Calculated properties

We ran rSCAN on AgPtNiZn (I-4m2, no. 119) (at the lattice parameters of MgPtNiZn) and found that its magnetic moment is 0.01 μ_B/atom.
We ran HSE06 on YAgSSe (P2_1, no. 4) (pressure: 8 GPa) and found that its theoretical energy gap is 1.78 eV.
We ran r2SCAN on SrPdSn4 (Cmcm) and found that its intensity reflection coefficient at 450 nm is 65 %, its intensity reflection coefficient at 550 nm is 66 %, its intensity reflection coefficient at 633 nm is 72 % and its intensity reflection coefficient at 650 nm is 72 %.
We ran a dielectric-dependent hybrid + spin-orbit coupling on the interface of PbTi0.5Zr0.5O3 with LaLu0.75Al0.25O3, (001) orientation, at the in-plane lattice constant of LaInO3 and found that its VBO (PbTi0.5Zr0.5O3 relative to LaLu0.75Al0.25O3) is 0.475 eV, its theoretical energy gap of PbTi0.5Zr0.5O3 is 3.098 eV and its theoretical energy gap of LaLu0.75Al0.25O3 is 6.325 eV.